Computed values

Calculations on Se on Te's site in Rb2Te3 (space group Pnma) (site 4c at 0.01 0.25 0.7) with r²SCAN+rVV10 with HSE06 band edges yield a zero-phonon transition energy for hole capture by the q = -2 defect of 0.98 eV, a reorganization energy for hole capture by the q = -2 defect of 0.27 eV, a mean phonon energy of the q → q + 1 hole-capture transition with q = -2 of 9 meV, a lower bound on the Huang–Rhys factor S for hole capture in charge state -2 of 30.0, a classical NMP hole-capture barrier (initial charge state -2) of 0.47 eV and a peak photon energy emitted if hole capture by the -2 charge state is radiative of 0.71 eV. Calculations on Li on Mg's site in MgAl2O4 spinel (space group Fd-3m) with r²SCAN with HSE06 band edges (remark: further charges may be stable) yield a ZPL position for electron capture by a center of charge 0 of 5.31 eV, an E_rel (e⁻ capture at q = 0) of 1.49 eV, an average phonon energy for electron capture in charge state 0 of 77 meV, a HR factor S, lower limit (e⁻ capture, charge state 0) of 19.4, a classical electron capture barrier ΔE_b (initial charge 0) of 2.45 eV and a luminescence band maximum for radiative capture of an electron by the defect with charge 0 of 3.82 eV. With r²SCAN with HSE06 band edges, we obtain for Ni on Zn's site in ZrCuSiAs-type LaZnAsO (space group P4/nmm) a ZPL position for electron capture by a center of charge 0 of 0.71 eV, an E_rel (e⁻ capture at q = 0) of 0.22 eV, an average phonon energy for electron capture in charge state 0 of 21 meV, a HR factor S, lower limit (e⁻ capture, charge state 0) of 10.7, a classical electron capture barrier ΔE_b (initial charge 0) of 0.26 eV and a luminescence band maximum for radiative capture of an electron by the defect with charge 0 of 0.49 eV. Calculations on F on O's site in Ba2PtZrO6 (space group Fm-3m) with r²SCAN with HSE06 band edges yield a zero-phonon transition energy for hole capture by the q = 0 defect of 2.13 eV, a reorganization energy for hole capture by the q = 0 defect of 1.09 eV, a mean phonon energy of the q → q + 1 hole-capture transition with q = 0 of 74 meV, a lower bound on the Huang–Rhys factor S for hole capture in charge state 0 of 14.7, a classical NMP hole-capture barrier (initial charge state 0) of 0.25 eV and a peak photon energy emitted if hole capture by the 0 charge state is radiative of 1.04 eV.